First-principles data

At the PBE level, HfZrW2Nb2 [Imm2, no. 44] shows a unit cell volume of 232.1 Å³, a number of formula units Z of 2 and a volume per atom of 19.34 Å³.
According to r2SCAN+U, Ti2GeO5 [P-3, no. 147] has a cell volume of 620.2 Å³, a number of atoms in the cell of 48 and a volume per atom of 12.92 Å³.
At the r²SCAN level, Sc4N [C2/c, no. 15] shows a conventional cell volume (20 atoms) of 396.6 Å³.
According to Tersoff (force field), diamond-cubic Ge [Fd-3m] has a volume of the conventional unit cell of 181.0 Å³ and a number of atoms in the cell of 8.